ZnSiPBi (space group Cc, no. 9)
functional: DFT (PBEsol)
shear sound speed (polycrystalline): 2.445 km s⁻¹
Θ_D (elastic): 282.3 K

TaNb2Os3Rh6 (space group C2/m, no. 12)
functional: PET-OMAD-S (machine-learned potential)
shear sound speed (polycrystalline): 3.255 km s⁻¹
Θ_D (elastic): 443.3 K

La4Pd3PtGe4N4 (space group I-42m, no. 121)
functional: PET-OMat-S (machine-learned potential)
shear sound speed (polycrystalline): 2.288 km s⁻¹
Θ_D (elastic): 292.8 K

CuGaAl (space group P4/nmm, no. 129)
functional: DFT (PBEsol)
shear sound speed (polycrystalline): 2.961 km s⁻¹
Θ_D (elastic): 392.9 K

NaLiH2 (space group P4/mmm)
functional: DFT (PBEsol)
shear sound speed (polycrystalline): 4.773 km s⁻¹
Θ_D (elastic): 698.6 K

Be2Cd2Se3Te (space group Pm, no. 6)
functional: DFT (PBEsol)
shear sound speed (polycrystalline): 2.031 km s⁻¹
Θ_D (elastic): 236.6 K